DFT results

compound  space group  method  result
Al2AsBSb2  P3m1, No. 156  r2SCAN-L  conventional cell volume 290.1 Å³; number of atoms in the cell 12; volume per atom 24.18 Å³
BiKLiRb  P2_1/m, No. 11  HISS  unit cell volume (8 atoms) 315.5 Å³
GeNi4Si3  Pm, No. 6  optB88-vdW  cell volume V 102.0 Å³; number of formula units Z 1
In15NiS16Te8  Cm, No. 8  HSEsol  conventional cell volume 2471 Å³; number of formula units Z 2; volume per atom 30.89 Å³
Co3Ge4Ni  R3, No. 146  r²SCAN  cell volume (hexagonal axes) 291.6 Å³; number of atoms in the cell 24
O6PbSnTi2  Pmm2, No. 25  r²SCAN  conventional cell volume (10 atoms) 134.4 Å³
AgSe4TlZn2  I-42m, No. 121  r2SCANh  unit cell volume 410.6 Å³; number of atoms in the cell 16
ZnZrPd2  P63/mmc  GGA-PBEsol  volume of the conventional unit cell 132.7 Å³; number of atoms in the cell 8
Gd3O7Ru  Cmc2_1, No. 36  HSE06  cell volume V 581.2 Å³; number of atoms in the cell 44
InPt2SrTi  I-4m2, No. 119  GGA-PBEsol  unit cell volume (Z = 2) 211.7 Å³
Al5Mg5Sr2  Pmmm, No. 47  r²SCAN  cell volume 281.6 Å³; number of formula units Z 1
NbO8P2Sr  C2/m, No. 12  r2SCAN+D3(BJ)-ATM  unit cell volume (Z = 2) 322.6 Å³
Cd2GeSe4  I-4, No. 82  WC  conventional cell volume (Z = 2) 365.7 Å³
H6K2O6Os  P-1, No. 2  r²SCAN  unit-cell volume (15 atoms) 150.2 Å³
Zr2HfO6  Immm  GGA-PBEsol  conventional cell volume (18 atoms) 193.4 Å³; volume per atom 10.74 Å³
Ag2Au  C2/m, No. 12  r2SCAN+D3(BJ)-ATM  volume of the conventional unit cell (Z = 4) 205.9 Å³
GeLa4Si3  Pmm2, No. 25  GGA-PBEsol  unit cell volume 200.5 Å³; number of formula units Z 1; volume per atom 25.06 Å³
AsBa4Bi  Cmcm, No. 63  MACE-MPA-0 (machine-learned potential)  cell volume (Z = 4) 1013 Å³
As2Ca5  P-1, No. 2  r2SCAN+rVV10  unit cell volume 422.7 Å³; number of atoms in the cell 14
BaO3Ta  Pm-3m, No. 221  r²SCAN  unit-cell volume 69.18 Å³; number of atoms in the cell 5; volume per atom 13.84 Å³
Ga2Ti2W  P4/mbm, No. 127  PET-OMat-S (machine-learned potential)  unit cell volume (Z = 2) 158.5 Å³; volume per atom 15.85 Å³
K3As  Fm-3m  LDA  conventional cell volume 477.1 Å³; number of atoms in the cell 16
Co2Ta3Ti  Fmm2, No. 42  PET-OMat-S (machine-learned potential)  unit cell volume 367.1 Å³; number of formula units Z 4
Al3P2Sb  I-4m2, No. 119  PET-OMat-S+D3(BJ) (machine-learned potential)  volume of the unit cell (Z = 2) 274.7 Å³; volume per atom 22.89 Å³